First-principles data

compound  symmetry  system  functional  remark  result
LuY<sub>4</sub> intermetallic  I4/m  -  r²SCAN+SOC  -  density of states within about 0.2 eV of the Fermi level 1.643 states/eV per atom
Mn2CoZn  Imm2  -  r2SCAN  the magnetic order is undecided  largest atomic moment 3.56 μB; magnetisation 0.00 T; size of the spin polarisation at Fermi level 0.00 %; lead of parallel spins over the best other order -97 meV per magnetic atom
CaBi<sub>2</sub>ZrO<sub>6</sub> (calcium bismuth zirconium oxide)  R3  neutral Zr on the Bi site (site 2 of 2), 30 atoms per supercell  LDA  -  net spin moment of the cell 1 μB
Ca<sub>2</sub>Ru<sub>5</sub>B<sub>4</sub> (calcium ruthenium boride)  Fmmm  -  r2SCAN  -  net moment 0.00 μB/atom